GGA-PBEsol predicts that GeTa2C2Sn (I-4m2) has a unit cell volume of 206.5 Å³, a number of formula units Z of 2 and a volume per atom of 17.21 Å³. r2SCAN+rVV10 predicts that PbCd(BO3)2 (R-3) has a unit cell volume (hexagonal axes, 30 atoms) of 335.4 Å³ and a volume per atom of 11.18 Å³. SCAN predicts that PbZn2PBi (P4mm) has a unit cell volume of 126.2 Å³ and a number of formula units Z of 1. optB86b-vdW predicts that SbAsTe3 (P3m1) has a unit cell volume (5 atoms) of 154.7 Å³. r²SCAN gives PaYO4 (P4/mmm) a unit cell volume (6 atoms) of 77.10 Å³. PET-OMat-S (machine-learned potential) predicts that Au4Ni (Im-3m) has a unit cell volume of 194.5 Å³ and a number of atoms in the cell of 10. PET-OMat-S (machine-learned potential) predicts that TlYGeI6 (P312) has a unit cell volume of 409.2 Å³, a number of formula units Z of 1 and a volume per atom of 45.46 Å³. vdW-DF3-opt1 predicts that SrCo2N2 (I4/mcm) has a unit cell volume of 294.4 Å³, a number of atoms in the cell of 20 and a volume per atom of 14.72 Å³. r²SCAN predicts that WYBa3As5 (P-1) has a unit cell volume of 648.6 Å³, a number of atoms in the cell of 20 and a volume per atom of 32.43 Å³. LDA gives CdCaSi (P63/mmc) a unit cell volume of 131.0 Å³ and a number of formula units Z of 2. GGA-PBEsol gives InCsF3 (Fm-3m) a unit cell volume (Z = 8) of 816.8 Å³. r²SCAN gives Ir2Os6NbTa (C2) a unit cell volume of 294.6 Å³ and a number of formula units Z of 2. LAK gives PdIr2Zr (P4/mmm) a unit cell volume of 64.95 Å³ and a number of formula units Z of 1. r²SCAN predicts that HfSc3N4 (Pm-3m) has a unit cell volume (Z = 1) of 90.80 Å³. GGA-PBE gives UO2 (Fm-3m) a unit cell volume (12 atoms) of 159.1 Å³. r²SCAN gives Y7ZrW4N16 (P-1) a unit cell volume (28 atoms) of 425.3 Å³. GGA-PBEsol gives Zn5Pb3S6Se2 (P3m1) a unit cell volume (16 atoms) of 388.2 Å³. EAM (force field) gives Al2NiCo (P3m1) (remark: doubtful: it relaxed to a cell whose proportions differ from the given one's by over 8%) a unit cell volume (12 atoms) of 164.1 Å³ and a volume per atom of 13.67 Å³. GGA-PBE predicts that FeCoF6 (R-3) has a unit cell volume (hexagonal axes, 24 atoms) of 326.6 Å³. PBE+U gives Ag2NiSi2O6 (Fdd2) a unit cell volume (Z = 8) of 1224 Å³. r²SCAN predicts that Bi2Pb2O7 (Cm) has a unit cell volume of 322.1 Å³ and a number of atoms in the cell of 22. r²SCAN predicts that rocksalt ZrC has a unit cell volume (Z = 4) of 104.6 Å³. GGA-PBEsol gives GaInNSb (P3m1) a unit cell volume of 85.67 Å³ and a number of atoms in the cell of 4. r²SCAN predicts that AuRhNb6 (Pm-3) has a unit cell volume (8 atoms) of 139.1 Å³ and a volume per atom of 17.39 Å³. r2SCAN+SOC predicts that ZnHg3SeTe3 (Pm) has a unit cell volume of 255.2 Å³, a number of formula units Z of 1 and a volume per atom of 31.91 Å³. GGA-PBEsol gives VCu3O4 (I-42m) a unit cell volume (Z = 2) of 180.8 Å³ and a volume per atom of 11.30 Å³. r2SCAN+rVV10 gives Hg4TaCl6 (P-31m) a unit cell volume (11 atoms) of 273.6 Å³ and a volume per atom of 24.87 Å³. MACE-MPA-0 (machine-learned potential) gives Ti6RhPd (Pm-3) a unit cell volume (8 atoms) of 126.5 Å³. r²SCAN predicts that InPt4La (F-43m) has a unit cell volume of 456.2 Å³, a number of formula units Z of 4 and a volume per atom of 19.01 Å³. r²SCAN predicts that RhTlGeS4 (R-3) has a unit cell volume (hexagonal axes, 42 atoms) of 1076 Å³. LDA gives Au (Fm-3m) a unit cell volume (4 atoms) of 66.46 Å³. r²SCAN gives PbZn4S4Te (Imm2) a unit cell volume (Z = 2) of 474.0 Å³.